First-principles data

1. tetragonal ZrIr2Si2 (I4/mmm): DFT-r2SCAN energy above hull 17 meV/atom, cohesive energy 6.85 eV/atom, states at Fermi level 0.31 per eV per atom, unenhanced Sommerfeld coefficient 3.70 mJ/(mol K²), density 11.41 g/cm³, formation energy with spin-orbit coupling -0.982 eV/atom
2. Y2NiIr4Ge3 (P-4m2): DFT-r2SCAN energy above hull 44 meV/atom, cohesive energy 6.06 eV/atom, states at Fermi level 0.49 per eV per atom, unenhanced Sommerfeld coefficient 11.5 mJ/(mol K²), density 11.74 g/cm³, formation energy with spin-orbit coupling -0.747 eV/atom
3. trigonal TlPu2Cl6 (P-31m): r2SCAN+rVV10 energy above hull 97 meV/atom, cohesive energy 4.10 eV/atom, states at Fermi level 0.62 per eV per atom, unenhanced Sommerfeld coefficient 13.23 mJ/(mol K²), density 5.07 g/cm³, formation energy with spin-orbit coupling -2.070 eV/atom
4. tetragonal ordered SnSe0.8S0.2 (I4/mmm): r2SCAN+rVV10 energy above hull 58 meV/atom, cohesive energy 3.55 eV/atom, states at Fermi level 0.013 per eV per atom, unenhanced Sommerfeld coefficient 0.06 mJ/(mol K²), density 5.95 g/cm³, formation energy with spin-orbit coupling -0.419 eV/atom